Compound & Space group & Theory & Remark & Excess enthalpy over a mechanical mixture of Fm$\bar{3}$m Cs$_{2}$KMoBr$_{6}$ and Fm$\bar{3}$m Cs$_{2}$KMoF$_{6}$ [meV per atom] \\
\hline
Br1 Cs2 F5 K1 Mo1 & I4mm, No. 107 & DFT-PBEsol & doubtful: the cell and its end members may not have kept one structure & 35.03 \\